Task: estimate the PBEsol+DMFT result for cobalt digermanide (CoGe2) in I4/mmm.
Answer: γ 4.893 mJ/(mol K²)

Q: What does r2SCAN meta-GGA give for AlAu6Sr12 in Im-3?
A: The energy above the ground-state hull is 67 meV per atom, the E_coh per atom is 2.92 eV per atom, the density of states at the Fermi level is 0.80 per eV per atom, the unrenormalized Sommerfeld coefficient γ0 is 35.9 mJ/(mol K²), the crystal density is 5.48 g/cm3 and the E_form (SOC) is -0.515 eV per atom.

Q: What does PBEsol+DMFT give for GaTi2B6 in R-3m?
A: The γ is 4.617 mJ/(mol K²).

Q: What does r2SCAN meta-GGA give for Cr3Se2S2 in C2/m?
A: The energy above the ground-state hull is 16 meV per atom, the E_coh per atom is 3.97 eV per atom, the density of states at the Fermi level is 0.20 per eV per atom, the unrenormalized Sommerfeld coefficient γ0 is 3.22 mJ/(mol K²) and the crystal density is 4.86 g/cm3.

Task: estimate the r2SCAN meta-GGA result for LaMnAl4 in Pmma.
Answer: energy above the ground-state hull 63 meV per atom, E_coh per atom 3.95 eV per atom, density of states at the Fermi level 0.28 per eV per atom, unrenormalized Sommerfeld coefficient γ0 3.90 mJ/(mol K²) and crystal density 4.42 g/cm3

Q: What does PET-OMAD-S (machine-learned potential) give for LuSi2NbO8 in I-4m2?
A: The minimum optical phonon frequency ω_min at the Γ point (imaginary modes negative) is 135.3 cm⁻¹, the mean linear expansion coefficient α at 300 K is 2.409 ppm/°C, the average Grüneisen parameter at 300 K is 0.561, the Cp (300 K) is 207.0 J/(mol K) and the standard entropy at 298.15 K is 189.6 J/(mol K).

Task: estimate the PBEsol+DMFT result for Ti3C2 in R-3c.
Answer: γ 8.685 mJ/(mol K²)

Q: What does r2SCAN meta-GGA give for GaPd6Mg5 in Immm?
A: The energy above the ground-state hull is 0.0 meV per atom, the E_coh per atom is 3.72 eV per atom, the density of states at the Fermi level is 0.38 per eV per atom, the unrenormalized Sommerfeld coefficient γ0 is 10.8 mJ/(mol K²) and the crystal density is 7.44 g/cm3.

Q: What does r2SCAN meta-GGA give for Ni2Co7La3 in R-3m?
A: The energy above the ground-state hull is 90 meV per atom, the E_coh per atom is 4.53 eV per atom, the density of states at the Fermi level is 0.32 per eV per atom, the unrenormalized Sommerfeld coefficient γ0 is 9.0 mJ/(mol K²) and the crystal density is 8.42 g/cm3.

Q: What does PBEsol+DMFT give for ordered CuTa0.5Nb1.5Sb3 in Fmm2?
A: The γ is 9.114 mJ/(mol K²).

Task: estimate the r2SCAN+rVV10 result for amorphous Se0.5Ge0.27Te0.23 (remark: a learned potential made the glass).
Answer: vibrational entropy at 300 K 5.10 k_B per atom and zero-point vibrational energy (ZPVE) 25.9 meV per atom

Task: estimate the r2SCAN meta-GGA result for Sn7Pt2Ba3 in Cmmm.
Answer: energy above the ground-state hull 87 meV per atom, E_coh per atom 4.02 eV per atom, density of states at the Fermi level 0.53 per eV per atom, unrenormalized Sommerfeld coefficient γ0 15.1 mJ/(mol K²), crystal density 7.86 g/cm3 and E_form (SOC) -0.657 eV per atom

Task: estimate the r2SCAN meta-GGA result for Ga3Ca2Si in Cm.
Answer: energy above the ground-state hull 89 meV per atom, E_coh per atom 3.38 eV per atom, density of states at the Fermi level 0.34 per eV per atom, unrenormalized Sommerfeld coefficient γ0 4.80 mJ/(mol K²) and crystal density 4.23 g/cm3

Task: estimate the r2SCAN meta-GGA result for Cu2ScLaAs4 in P4mm.
Answer: energy above the ground-state hull 35 meV per atom, E_coh per atom 4.27 eV per atom, density of states at the Fermi level 0.23 per eV per atom, unrenormalized Sommerfeld coefficient γ0 4.40 mJ/(mol K²) and crystal density 6.72 g/cm3

Q: What does r2SCAN meta-GGA give for SnAlSc4N2 in P-6m2?
A: The energy above the ground-state hull is 103 meV per atom, the E_coh per atom is 5.39 eV per atom, the density of states at the Fermi level is 0.43 per eV per atom, the unrenormalized Sommerfeld coefficient γ0 is 8.08 mJ/(mol K²), the crystal density is 4.44 g/cm3 and the E_form (SOC) is -1.320 eV per atom.

Q: What does PBEsol+DMFT give for SnGaMn in I4mm (in the MnAlSn lattice)?
A: The γ is 6.054 mJ/(mol K²).